Simulation summary

| formula | symmetry | theory | direct absorption onset at α = 1 μm⁻¹ [eV] | calculated E_onset − Eg [eV] | direct absorption onset at α = 10 μm⁻¹ [eV] | coefficient of direct absorption for 589 nm light [per μm] | η_max of an ideal 0.5 μm thick solar cell (direct transitions only) [%] |
|---|---|---|---|---|---|---|---|
| CaPbGa4O8 | Imm2, no. 44 | r2SCAN shifted to the HSE06 gap + SOC | 4.46 | 0.04 | 4.57 | 0.00 | 0.0 |